Computed values

Q: What does HSE06 + spin-orbit coupling give for negative charge carriers (e⁻) in tetragonal AlNi2Ti2Sb (I-42d)?
A: The Seebeck coefficient at 900 K and a carrier concentration of 1e+18 cm⁻³ is -331 μV K⁻¹, the Seebeck coefficient at 900 K and a carrier concentration of 1e+19 cm⁻³ is -432 μV K⁻¹, the Seebeck coefficient at 900 K and a carrier concentration of 1e+20 cm⁻³ is -303 μV K⁻¹ and the Seebeck coefficient at 900 K and a carrier concentration of 1e+21 cm⁻³ is -129 μV K⁻¹.

Q: What does r²SCAN give for tetragonal Ta9O25As (I-4)?
A: The average partial charge on tantalum by Bader partitioning is 3.06 e, the average partial charge on arsenic by Bader partitioning is 2.92 e and the average partial charge on oxygen by Bader partitioning is -1.22 e.

Q: What does r²SCAN give for tetragonal AlGa4Zn4 (I4/mmm)?
A: The ρλ figure of merit along the worst transport axis is 7.22 ×10⁻¹⁶ Ω m².

Q: What does GGA-PBEsol give for tetragonal SiGe7 (P-4m2) (-2% uniaxial strain along [110])?
A: The lowest optical phonon frequency at Γ (imaginary shown as negative) is 66.45 cm⁻¹.